We ran r2SCAN+rVV10 on CaCu5-type Ni$_5$Y and found that its enthalpy of formation is -0.28 eV per atom. As measured, it has a formation enthalpy of -204 kJ/mol (298 K, aluminium solution calorimetry).